Calculated properties

Within DFT (r2SCAN), Ag2CO3 [P2_1/m, No. 11] is found to have a formation energy from the elements of -0.85 eV per atom. Experimentally, it has a formation enthalpy of -506.14 kJ/mol, or -0.8743 eV/atom (298 K).
FeNi5Ir6 [Immm, No. 71] was studied in DFT (r2SCAN), where its formation energy from the elements equals 0.01 eV per atom.
Within MACE-MPA-0 (machine-learned potential), BaIrGe2 [R-3m, No. 166] is found to have a formation energy from the elements of -0.53 eV per atom.
Within OFR2, NbWV2Ge2 [P4mm, No. 99] is found to have a formation energy from the elements of -0.22 eV per atom.